| Compound | Space group | Case | Method | Remark | min. optical phonon freq. at Γ (imag. as negative) [1/cm] |
|---|---|---|---|---|---|
| Rb₂TlKH₄ | Cmmm | lattice parameters set to CsRb₂KH₄ values | BEEF-vdW | - | -169.1 |
| ordered Hf₀.₅Ti₀.₅Sn | P4/mmm | - | DFT (PBEsol) | - | 98.12 |
| NbSe₂Br₂ | C2/m | lattice parameters set to NbSe₂I₂ values | PET-OMAD-S+D3(BJ) (machine-learned potential) | doubtful: it relaxed to a cell whose proportions differ from the given one's by over 8% | 48.53 |
| Zr2PdCu3Al2 | P3m1 | - | MACE-MPA-0 (machine-learned potential) | - | 95.69 |
| Ca₃Al | P6̄m2 | - | hybrid DFT (HSE06) | - | 53.31 |
| ordered Mg₀.₅Hg₀.₅S | I4₁/amd | - | PET-OMAD-S (machine-learned potential) | - | 43.96 |
| WRu8 | I4/mmm | - | PET-OMat-S (machine-learned potential) | - | 114.7 |
| Ga₃NP₂ | Pmm2 | - | DFT (r2SCAN) | - | 81.84 |